DFT results

When CuGa5Se8 [P-42m] is calculated with r²SCAN+rVV10, the total spin moment per formula unit is 0.00 μB.